First-principles data

## ScAl3(110) [Pm-3m] deposited on BN(110) [F-43m]
r2SCAN+rVV10 with HSE06 band edges results
remark: this method failed a lab check: a barrier's change between two metals on one substrate
ΦBn: 2.48 eV
ΦBp: 3.31 eV

## Sr(111) on β-gallia-type Ga2O3(100)
r2SCAN+rVV10 with HSE06 band edges results
ΦBn: -0.31 eV